Simulation summary

With DFT-r2SCAN, we obtain for hexagonal CaCuSi (P63/mmc) (remark: the magnetic order is undecided) a μ_0M_s of 0.04 T, a spin polarization ratio at the Fermi energy (absolute value) of 46 % and an energy of the lowest non-ferromagnetic order relative to the ferromagnetic state of 3 meV per magnetic atom.
With DFT-r2SCAN, we obtain for tetragonal Ca4SbAsO (I4mm) a static dielectric constant κ of 18.
Calculations on monoclinic PbHSeBr (C2/m) with DFT-r2SCAN yield a CBM effective mass of 0.56 m₀.
In the lab, CrVO4 (Cmcm) shows an ordered moment of 2.1 μB (for Cr, 4.2 K). With DFT-PBE, we obtain for CrVO4 (Cc) a maximum on-site magnetic moment of 2.04 Bohr magnetons, a μ_0M_s of 0.00 T and an energy of the lowest non-ferromagnetic order relative to the ferromagnetic state of -6.1 meV per magnetic atom.